Simulation summary

According to r²SCAN, ZnPtTi6 [Pm-3] has a titanium 3d occupation number per atom of 3.0, an occupied Ti 3d band center relative to the Fermi level of -1.29 eV, a platinum 5d occupation number per atom of 8.8, an occupied Pt 5d band center relative to the Fermi level of -4.15 eV, a zinc 3d occupation number per atom of 9.9 and an occupied Zn 3d band center relative to the Fermi level of -7.17 eV.